DFT results

Cs₂AgScCl₆ (Fm3̄m); r2SCAN+rVV10; highest-frequency Cl NQR line 7.73 MHz
Ba₂NiCuZn₆ (Fm3̄m); r²SCAN; highest-frequency Zn NQR line 9.83 MHz